Calculated properties

Task: estimate the r²SCAN result for langasite-type La3Ga5HfO14 (for T = 300 K).
Answer: cubic forces at classical thermal displacements percent of harmonic 16, four phonon percent of heat carrying phonons scattering 18 and tunnelling percent of conductivity 38

Q: What does r²SCAN+rVV10 give for Sr2MgSbAs (Cmc21, no. 36) (for T = 300 K)?
A: The cubic forces at classical thermal displacements percent of harmonic is 18, the four phonon percent of heat carrying phonons scattering is 5 and the tunnelling percent of conductivity is 3.

Q: What does r²SCAN+U give for Co2GeO4 (R-3m, no. 166) (for T = 600 K)?
A: The cubic forces at classical thermal displacements percent of harmonic is 23, the four phonon percent of heat carrying phonons scattering is 8 and the tunnelling percent of conductivity is 7.

Task: estimate the r²SCAN result for BiMnS2Cl (Pnma, no. 62) (for T = 300 K).
Answer: cubic forces at classical thermal displacements percent of harmonic 18, four phonon percent of heat carrying phonons scattering 9 and tunnelling percent of conductivity 16

Q: What does r²SCAN+U give for Ca2MnTaO6 (P21/m) (at 600 K)?
A: The cubic forces at classical thermal displacements percent of harmonic is 21, the four phonon percent of heat carrying phonons scattering is 11 and the tunnelling percent of conductivity is 30.

Q: What does r²SCAN give for PdSnS (Pca21) (at 600 K)?
A: The cubic forces at classical thermal displacements percent of harmonic is 24, the four phonon percent of heat carrying phonons scattering is 8 and the tunnelling percent of conductivity is 2.

Task: estimate the r²SCAN+U result for Co2GeO3 (P-1, no. 2) (for T = 300 K).
Answer: cubic forces at classical thermal displacements percent of harmonic 19, four phonon percent of heat carrying phonons scattering 7 and tunnelling percent of conductivity 7

Q: What does r²SCAN+U give for Sr2FeScO5 (Cmc21, no. 36) (for T = 300 K)?
A: The cubic forces at classical thermal displacements percent of harmonic is 16, the four phonon percent of heat carrying phonons scattering is 6 and the tunnelling percent of conductivity is 9.

Task: estimate the r²SCAN result for HfNiGe (F-43m) (at 300 K).
Answer: cubic forces at classical thermal displacements percent of harmonic 12, four phonon percent of heat carrying phonons scattering 3 and tunnelling percent of conductivity 0.00

Q: What does r²SCAN give for LiInW2O8 (C2/c, no. 15) (for T = 600 K)?
A: The cubic forces at classical thermal displacements percent of harmonic is 20, the four phonon percent of heat carrying phonons scattering is 13 and the tunnelling percent of conductivity is 28.

Task: estimate the r²SCAN result for LiNd2OsO6 (P21/c, no. 14) (for T = 300 K).
Answer: cubic forces at classical thermal displacements percent of harmonic 16, four phonon percent of heat carrying phonons scattering 7 and tunnelling percent of conductivity 9

Task: estimate the r²SCAN result for Tb2SiO4Se (Pbcm) (at 300 K).
Answer: cubic forces at classical thermal displacements percent of harmonic 14, four phonon percent of heat carrying phonons scattering 4 and tunnelling percent of conductivity 9

Q: What does r²SCAN give for pyrochlore Nd2Tc2O7 (for T = 600 K)?
A: The cubic forces at classical thermal displacements percent of harmonic is 20, the four phonon percent of heat carrying phonons scattering is 20 and the tunnelling percent of conductivity is 26.

Q: What does r²SCAN give for Bi2MgHfO6 (R3, no. 146) (for T = 300 K)?
A: The cubic forces at classical thermal displacements percent of harmonic is 15, the four phonon percent of heat carrying phonons scattering is 14 and the tunnelling percent of conductivity is 18.

Q: What does r²SCAN give for MgZn2WN4 (I-42m) (at 300 K)?
A: The cubic forces at classical thermal displacements percent of harmonic is 15, the four phonon percent of heat carrying phonons scattering is 5 and the tunnelling percent of conductivity is 0.00.

Q: What does r²SCAN+U give for pyrochlore Mn2Sb2O7 (for T = 300 K)?
A: The cubic forces at classical thermal displacements percent of harmonic is 13, the four phonon percent of heat carrying phonons scattering is 24 and the tunnelling percent of conductivity is 29.

Q: What does r²SCAN give for NaOsO3 (Pnma) (at 600 K)?
A: The cubic forces at classical thermal displacements percent of harmonic is 25, the four phonon percent of heat carrying phonons scattering is 12 and the tunnelling percent of conductivity is 15.

Q: What does r²SCAN+rVV10 give for Bi2Hg3S2Cl8 (C2/m) (at 300 K)?
A: The cubic forces at classical thermal displacements percent of harmonic is 21, the four phonon percent of heat carrying phonons scattering is 16 and the tunnelling percent of conductivity is 25.

Task: estimate the r²SCAN result for Zr2Si (I4/mcm) (at 600 K).
Answer: cubic forces at classical thermal displacements percent of harmonic 16, four phonon percent of heat carrying phonons scattering 7 and tunnelling percent of conductivity 1

Q: What does r²SCAN give for KTb2CuS4 (Cmcm, no. 63) (for T = 600 K)?
A: The cubic forces at classical thermal displacements percent of harmonic is 29, the four phonon percent of heat carrying phonons scattering is 21 and the tunnelling percent of conductivity is 13.

Q: What does r²SCAN+U give for orthorhombic NdCoO3 (Pnma) (at 300 K)?
A: The cubic forces at classical thermal displacements percent of harmonic is 15, the four phonon percent of heat carrying phonons scattering is 7 and the tunnelling percent of conductivity is 6.